Calculated properties

SrSc4O6 [Cmcm] | r²SCAN | luminous transmittance T_lum for a 10 nm thin film: 85 % | bandwidth of hyperbolic dispersion: 0.69 eV | mean imaginary part of the interband dielectric function from 800 to 2500 nm: 8.0
trigonal BaSrNi2P2 [P-3m1, trigonal] | r²SCAN | luminous transmittance T_lum for a 10 nm thin film: 51 % | bandwidth of hyperbolic dispersion: 0.57 eV | mean imaginary part of the interband dielectric function from 800 to 2500 nm: 14